When TaGe2 (P6422) is measured, the density is 11.28 g/cm³ (CrSi2 type, pycnometric). We ran r2SCAN on C40 TaGe2 (space group P6422) and found that its energy above hull is 26 meV/atom, its cohesive energy is 5.44 eV/atom, its states at Fermi level is 0.39 per eV per atom, its unenhanced Sommerfeld coefficient is 2.76 mJ/(mol K²), its density is 11.26 g/cm³ and its formation energy with spin-orbit coupling is -0.196 eV/atom.

When BaAuSnTe3 (space group P21/m, No. 11) is calculated with r2SCAN+rVV10, the energy above hull is 78 meV/atom, the cohesive energy is 3.59 eV/atom, the states at Fermi level is 0.35 per eV per atom, the unenhanced Sommerfeld coefficient is 4.98 mJ/(mol K²), the density is 6.94 g/cm³ and the formation energy with spin-orbit coupling is -0.748 eV/atom.

When Ta3WMo4 (space group P4/mmm) is calculated with r2SCAN, the energy above hull is 14 meV/atom, the cohesive energy is 6.97 eV/atom, the states at Fermi level is 0.50 per eV per atom, the unenhanced Sommerfeld coefficient is 9.44 mJ/(mol K²), the density is 14.05 g/cm³ and the formation energy with spin-orbit coupling is -0.177 eV/atom.

When La2MgGa6 (space group P-3m1, No. 164) is calculated with r2SCAN, the energy above hull is 41 meV/atom, the cohesive energy is 3.54 eV/atom, the states at Fermi level is 0.30 per eV per atom, the unenhanced Sommerfeld coefficient is 6.30 mJ/(mol K²) and the density is 6.28 g/cm³.

When Cu4SBr3 (space group Pmn21, No. 31) is calculated with r2SCAN, the energy above hull is 35 meV/atom, the cohesive energy is 3.16 eV/atom, the states at Fermi level is 0.66 per eV per atom, the unenhanced Sommerfeld coefficient is 12.40 mJ/(mol K²) and the density is 5.09 g/cm³.

When Ca5Pt2Sn (space group I4/mcm, No. 140) is calculated with r2SCAN, the energy above hull is 0.0 meV/atom, the cohesive energy is 4.00 eV/atom, the states at Fermi level is 0.51 per eV per atom, the unenhanced Sommerfeld coefficient is 9.60 mJ/(mol K²), the density is 5.33 g/cm³ and the formation energy with spin-orbit coupling is -0.846 eV/atom.

When CrPt12Sn3 (space group P4/mmm, No. 123) is calculated with r2SCAN, the energy above hull is 16 meV/atom, the cohesive energy is 5.45 eV/atom, the states at Fermi level is 0.76 per eV per atom, the unenhanced Sommerfeld coefficient is 28.6 mJ/(mol K²), the density is 17.89 g/cm³ and the formation energy with spin-orbit coupling is -0.329 eV/atom.

When Ca6Pd3Pt (space group P21/m, No. 11) is calculated with r2SCAN, the energy above hull is 77 meV/atom, the cohesive energy is 3.66 eV/atom, the states at Fermi level is 0.39 per eV per atom, the unenhanced Sommerfeld coefficient is 9.3 mJ/(mol K²), the density is 4.71 g/cm³ and the formation energy with spin-orbit coupling is -0.602 eV/atom.